Mg3Ag3Ga8 [Immm] was studied in r²SCAN with the coupling to phonons, where its Sommerfeld coefficient γ in r2SCAN equals 9.47 mJ/(mol K²).

the ZnCdSe (Zn fraction 0.5625)/Hg0.125Zn0.4375Cd0.0625Mg0.375Se heterojunction, pseudomorphic on Zn0.625Cd0.375Se(001) was studied in HSE06 + SOC, where its electron barrier from the first layer into the second equals 0.133 eV, its hole barrier from the first layer into the second equals 0.149 eV, its theoretical first layer's gap equals 1.80 eV and its theoretical second layer's gap equals 2.08 eV.

Within DFT-r2SCAN, the (001) face of FeCoSi [C2/m] is found to have a surface energy of 2.33 J/m².

Within DFT-r2SCAN, Ni3IrSi2 [Pmc21] is found to have a states at Fermi level with spin-orbit coupling of 0.27 per eV per atom and a cohesive energy with spin-orbit coupling of 5.44 eV/atom.